Simulation summary

Task: estimate the r²SCAN+U result for Cs2MoF6 (I4/mmm).
Answer: magnetic moment 2.00 μB/formula unit

Task: estimate the r2SCAN meta-GGA result for Th2Fe2Co15 (R-3m, No. 166).
Answer: total spin moment 28.72 μB per formula unit

Task: estimate the HSE06 hybrid DFT result for LiTl2LuF6 (P6_3mc, No. 186).
Answer: total spin moment 0.00 μB/formula unit

Q: What does r2SCAN meta-GGA give for LiAlSiO4 (Imma, No. 74)?
A: The total magnetic moment is 0.00 μB per formula unit.

Task: estimate the DFT (PBEsol) result for dicobalt boride (Co2B) (I4/mcm, No. 140).
Answer: total magnetic moment per formula unit 1.7 μB

Task: estimate the LAK result for Fe3Mo (Pm-3n) (remark: doubtful).
Answer: total magnetic moment per formula unit 5.94 μB

Task: estimate the DFT (PBE) result for TiMoAl4 (F222, No. 22) (remark: another spin order may be lower).
Answer: net magnetic moment 0.95 μB/formula unit

Task: estimate the DFT (PBEsol) result for antiperovskite Fe3PdN.
Answer: magnetic moment per formula unit 7.95 μB

Task: estimate the HSE06 hybrid DFT result for SbSiTe3 (R-3, No. 148).
Answer: M_tot 0.00 μB per formula unit

Task: estimate the TM result for KTiCl3 (P6_3/mmc, No. 194) (remark: doubtful; other calculations of this phase find no net moment).
Answer: total magnetic moment per formula unit 1.17 μB

Task: estimate the r2SCAN meta-GGA result for CsNdS2 (P6_3/mmc, No. 194) (remark: other calculations of this phase find no net moment).
Answer: total magnetic moment per formula unit 3.0 μB

Task: estimate the HSE06 hybrid DFT result for InGa3SeS3 (P6_3/mmc, No. 194).
Answer: total spin moment 0.00 μB/formula unit

Q: What does r2SCAN meta-GGA give for Hf6NiGe2 (P-62m)?
A: The total spin moment per formula unit is 0.00 μB.

Q: What does r²SCAN+D3 give for antimonyl bromide (SbOBr) (Pnma, No. 62)?
A: The total magnetic moment per formula unit is 0.00 μB.

Task: estimate the DFT (PBEsol) result for Fe2Co3 (R-3m, No. 166).
Answer: net moment 10.30 μB/formula unit

Task: estimate the r2SCAN meta-GGA result for Pt2AuGa (P4/nmm, No. 129).
Answer: total spin moment per formula unit 0.00 μB